[HSE12s] trigonal SiSb4Te7 (P-3m1), +2.4% biaxial strain parallel to (0001), zero out-of-plane strain: calculated E_gap = 0.54 eV
[r2SCAN] tetragonal calcium cobalt germanide CaCo4Ge6 (I-42m): calculated E_gap = 0.00 eV